PBEsol + SOC predicts that tetragonal HfAg [P4/nmm, #129] has a ħω_p of 4.5 eV, a Fermi velocity vF (rms) of 0.52 ×10⁶ m/s, a DOS at EF summed over both spin channels of 0.54 per eV per atom, an EPC constant λ of 0.25, an electron–phonon transport coupling constant λtr of 0.26 and a λtr-weighted median phonon energy of 12 meV. r2SCAN+U predicts that monoclinic FeInGaF₆ [C2, #5] has an average Bader charge of Fe of 1.60 e, an average Bader charge of In of 0.99 e, an average Bader charge of Ga of 2.18 e and an average Bader charge of F of -0.80 e.